Calculated properties

r2SCAN+D4 gives triclinic MoW2V2O14 in P1, #1 a volume of the conventional unit cell (Z = 1) of 259.7 Å³.

r²SCAN predicts that trigonal Ge2Si in P-3m1, #164 has a unit-cell volume (6 atoms) of 131.0 Å³ and a volume per atom of 21.83 Å³.

SevenNet-0 (machine-learned potential) predicts that orthorhombic AlFe2O4 in Imma, #74 (remark: not the ground state) has a cell volume V (Z = 4) of 299.8 Å³.

rev-vdW-DF2 predicts that trigonal VNb2S4Te2 in P3m1, #156 has a cell volume of 193.7 Å³, a number of atoms in the cell of 9 and a volume per atom of 21.52 Å³.

r²SCAN predicts that trigonal Bi2ZrHf3P2 in P3m1, #156 has a volume of the unit cell of 171.5 Å³, a number of formula units Z of 1 and a volume per atom of 21.44 Å³.

r²SCAN predicts that trigonal GaFeNaH6 in P312, #149 has a conventional cell volume of 81.09 Å³ and a number of formula units Z of 1.

r²SCAN predicts that IrIn8Bi2 in P-1 has a cell volume (11 atoms) of 299.9 Å³.

GGA-PBE predicts that CuPt-ordered In2PAs in R3m has a cell volume V (hexagonal axes) of 333.8 Å³ and a number of formula units Z of 3.

optPBE-vdW gives Sn2SeTe in Pmm2 a volume of the conventional unit cell (4 atoms) of 127.3 Å³ and a volume per atom of 31.83 Å³.

SG4 gives orthorhombic Ni8VTi in Pmmm, #47 a cell volume V of 110.2 Å³, a number of atoms in the cell of 10 and a volume per atom of 11.02 Å³.

LDA predicts that tetragonal RuO4 in I-42m, #121 has a unit-cell volume of 134.9 Å³ and a number of atoms in the cell of 10.

GGA-PBEsol predicts that cubic SnO in Fm-3m, #225 has a unit cell volume of 128.0 Å³ and a number of formula units Z of 4.